ErNbSi (space group I4/mmm), double counting: fixed, bands: r2scan, kelvin: 600 | r²SCAN+DMFT at 600 K with a fixed double counting (remark: 4f levels left out) | magnetic ions' share of the states at the poorer edge of the gap by DMFT, taken as 0 if there is no gap or a wide band sets it 0.00 % | electronic heat capacity coefficient by DMFT 9.15 mJ/(mol K²)
skutterudite FeAs3, double counting: fixed, bands: r2scan, kelvin: 600 | r²SCAN+DMFT at 600 K with a fixed double counting | magnetic ions' share of the states at the poorer edge of the gap by DMFT, taken as 0 if there is no gap or a wide band sets it 0.00 % | electronic heat capacity coefficient by DMFT 22.8 mJ/(mol K²)
Ti4N (space group Cmmm) | r²SCAN+DMFT at 600 K with a fixed double counting | magnetic ions' share of the states at the poorer edge of the gap by DMFT, taken as 0 if there is no gap or a wide band sets it 0.00 % | electronic heat capacity coefficient by DMFT 6.5 mJ/(mol K²)
LuNi4As2 (space group P42/mnm) | PBEsol+DMFT at 600 K with a fixed double counting | magnetic ions' share of the states at the poorer edge of the gap by DMFT, taken as 0 if there is no gap or a wide band sets it 0.00 % | electronic heat capacity coefficient by DMFT 12.81 mJ/(mol K²)
Lu4V4GeSi3 (space group Amm2), double counting: fixed, bands: pbesol, kelvin: 600 | PBEsol+DMFT at 600 K with a fixed double counting | magnetic ions' share of the states at the poorer edge of the gap by DMFT, taken as 0 if there is no gap or a wide band sets it 0.00 % | electronic heat capacity coefficient by DMFT 43 mJ/(mol K²)
NiPtSn2 (space group P-3m1) | PBEsol+DMFT at 600 K with a fixed double counting | magnetic ions' share of the states at the poorer edge of the gap by DMFT, taken as 0 if there is no gap or a wide band sets it 0.00 % | electronic heat capacity coefficient by DMFT 4.56 mJ/(mol K²)
Ti4GaN2 (space group Cmcm) | PBEsol+DMFT at 600 K with a fixed double counting | magnetic ions' share of the states at the poorer edge of the gap by DMFT, taken as 0 if there is no gap or a wide band sets it 0.00 % | electronic heat capacity coefficient by DMFT 9.8 mJ/(mol K²)
ZrMnOs (space group Imma) | r²SCAN+DMFT at 600 K with a fixed double counting | magnetic ions' share of the states at the poorer edge of the gap by DMFT, taken as 0 if there is no gap or a wide band sets it 0.00 % | electronic heat capacity coefficient by DMFT 24.3 mJ/(mol K²)
Ti10Cr2Mn5C2 (space group I4/mmm), double counting: fixed, bands: pbesol, kelvin: 600 | PBEsol+DMFT at 600 K with a fixed double counting | magnetic ions' share of the states at the poorer edge of the gap by DMFT, taken as 0 if there is no gap or a wide band sets it 0.00 % | electronic heat capacity coefficient by DMFT 103 mJ/(mol K²)
TiV2C3 (space group C2/m) | r²SCAN+DMFT at 600 K with a fixed double counting | magnetic ions' share of the states at the poorer edge of the gap by DMFT, taken as 0 if there is no gap or a wide band sets it 0.00 % | electronic heat capacity coefficient by DMFT 7.68 mJ/(mol K²)
Ti2ZnN MAX phase, double counting: fixed, bands: pbesol, kelvin: 600 | PBEsol+DMFT at 600 K with a fixed double counting | magnetic ions' share of the states at the poorer edge of the gap by DMFT, taken as 0 if there is no gap or a wide band sets it 0.00 % | electronic heat capacity coefficient by DMFT 5.64 mJ/(mol K²)
Co3NiSi8 (space group Pm-3m) | r²SCAN+DMFT at 600 K with a fixed double counting | magnetic ions' share of the states at the poorer edge of the gap by DMFT, taken as 0 if there is no gap or a wide band sets it 0.00 % | electronic heat capacity coefficient by DMFT 8 mJ/(mol K²)
FeInSn (space group Fddd) | r²SCAN+DMFT at 600 K with a fixed double counting | magnetic ions' share of the states at the poorer edge of the gap by DMFT, taken as 0 if there is no gap or a wide band sets it 0.00 % | electronic heat capacity coefficient by DMFT 56.1 mJ/(mol K²)
Ti6N (space group P-31c), double counting: fixed, bands: r2scan, kelvin: 600 | r²SCAN+DMFT at 600 K with a fixed double counting | magnetic ions' share of the states at the poorer edge of the gap by DMFT, taken as 0 if there is no gap or a wide band sets it 0.00 % | electronic heat capacity coefficient by DMFT 14 mJ/(mol K²)
Ti5Si2C3 MAX phase | PBEsol+DMFT at 600 K with a fixed double counting | magnetic ions' share of the states at the poorer edge of the gap by DMFT, taken as 0 if there is no gap or a wide band sets it 0.00 % | electronic heat capacity coefficient by DMFT 6.7 mJ/(mol K²)
G-phase Ta6Co16Ge7 | r²SCAN+DMFT at 600 K with a fixed double counting | magnetic ions' share of the states at the poorer edge of the gap by DMFT, taken as 0 if there is no gap or a wide band sets it 0.00 % | electronic heat capacity coefficient by DMFT 93.4 mJ/(mol K²)
Ti2TaSi2 (space group P4/mbm) | r²SCAN+DMFT at 600 K with a fixed double counting | magnetic ions' share of the states at the poorer edge of the gap by DMFT, taken as 0 if there is no gap or a wide band sets it 0.00 % | electronic heat capacity coefficient by DMFT 5.20 mJ/(mol K²)
ZrTa3C4 (space group R-3m), double counting: fixed, bands: r2scan, kelvin: 600 | r²SCAN+DMFT at 600 K with a fixed double counting | magnetic ions' share of the states at the poorer edge of the gap by DMFT, taken as 0 if there is no gap or a wide band sets it 0.00 % | electronic heat capacity coefficient by DMFT 5.04 mJ/(mol K²)
NiNb3S6 (space group P6322) | r²SCAN+DMFT at 600 K with a fixed double counting | magnetic ions' share of the states at the poorer edge of the gap by DMFT, taken as 0 if there is no gap or a wide band sets it 0.00 % | electronic heat capacity coefficient by DMFT 37.3 mJ/(mol K²)
Ti3GaC2 MAX phase | PBEsol+DMFT at 600 K with a fixed double counting | magnetic ions' share of the states at the poorer edge of the gap by DMFT, taken as 0 if there is no gap or a wide band sets it 0.00 % | electronic heat capacity coefficient by DMFT 4.92 mJ/(mol K²)
LaMg2Ni9 (space group R-3m) | r²SCAN+DMFT at 600 K with a fixed double counting | magnetic ions' share of the states at the poorer edge of the gap by DMFT, taken as 0 if there is no gap or a wide band sets it 0.00 % | electronic heat capacity coefficient by DMFT 55.4 mJ/(mol K²)
V3CoNi2Si3 (space group Pnma) | PBEsol+DMFT at 600 K with a fixed double counting | magnetic ions' share of the states at the poorer edge of the gap by DMFT, taken as 0 if there is no gap or a wide band sets it 0.00 % | electronic heat capacity coefficient by DMFT 27 mJ/(mol K²)
Ni2CoSe6 (space group Pbca), double counting: fixed, bands: r2scan, kelvin: 600 | r²SCAN+DMFT at 600 K with a fixed double counting | magnetic ions' share of the states at the poorer edge of the gap by DMFT, taken as 0 if there is no gap or a wide band sets it 0.00 % | electronic heat capacity coefficient by DMFT 32.4 mJ/(mol K²)
Ti10Mn7C2 (space group I4/mmm), double counting: fixed, bands: pbesol, kelvin: 600 | PBEsol+DMFT at 600 K with a fixed double counting | magnetic ions' share of the states at the poorer edge of the gap by DMFT, taken as 0 if there is no gap or a wide band sets it 0.00 % | electronic heat capacity coefficient by DMFT 78 mJ/(mol K²)